Simulation summary

Q: What does HSE06 give for diffusion of N-site C via N vacancies in zinc-blende BN (q=0) (remark: this method missed its lab check)?
A: The barrier to long-range migration in 3D is 7.29 eV.

Task: estimate the r²SCAN+rVV10 result for BiMgBa₂As [#36].
Answer: vibrational free energy at 50 K 19 meV per atom, vibrational free energy at 100 K 12 meV per atom, vibrational free energy at 200 K -17 meV per atom, vibrational free energy at 298 K -57 meV per atom, vibrational free energy at 600 K -225 meV per atom and vibrational free energy at 1000 K -507 meV per atom